First-principles data

Formula & Method & Remark & Hole barrier height [eV] \\
\hline
crystalline Hf3Ta on amorphous ZrO2 with 2 O/nm² between them & r2SCAN with HSE06 band edges & a learned potential made the glass; doubtful & 4.291 \\
Nb3Ni on amorphous ZrO2 & r2SCAN with HSE06 band edges & a learned potential made the glass; doubtful & 3.87 \\
amorphous HfO$_2$/crystalline TiAlN$_2$ interface, interfacial oxygen 2 nm⁻² & r2SCAN with HSE06 band edges & a learned potential made the glass; doubtful & 4.037 \\
largely disordered Ca3Ni on amorphous HfO2 & r2SCAN with HSE06 band edges & a learned potential made the glass; doubtful & 4.572 \\